formula  symmetry  case  functional  remark  average electron effective mass [m0]
AuNa3K2O4  C2/m, monoclinic  -  r²SCAN  -  0.57
Y2SnSe4  Fd-3m  -  r2SCAN+rVV10  -  0.65
HgCdBr4  P-4m2  -  r2SCAN+rVV10  -  0.33
HfNiNa2O4  P2/m, monoclinic  -  r2SCAN+U  -  12.00
Li3SbO4  C2/m  -  optPBE-vdW  -  0.45
InAlCs2C4O12  P-1, triclinic  at the lattice parameters of Cs2AlGaC4O12  GGA-PBEsol  doubtful  1.53
TcNiO5  C2/c, monoclinic  -  r2SCAN+U  -  2.80
C4H18N2O9P2  P-1, triclinic  -  r2SCAN+rVV10  -  0.96
Ba2VN3  Cmce  -  r²SCAN  -  0.77
BiCuIO6  C2/c  -  r²SCAN  -  7.10
CoRb2I4  P21/m, monoclinic  -  r2SCAN+U+rVV10  -  29.00
TiZr3Nd4O14  R-3m, rhombohedral  -  r²SCAN  -  3.30
SbICl4  P1, triclinic  -  r2SCAN+rVV10  -  0.31
CsBiSSe  R3m  -0.8% biaxial strain in the (0001) plane  HSE  -  0.22
AsS2  C2/m, monoclinic  uniaxial strain ε = +2% along [010]  optPBE-vdW  -  0.58
C10F8  P21/c  +0.8% uniaxial strain along [010]  rev-vdW-DF2  doubtful  6.79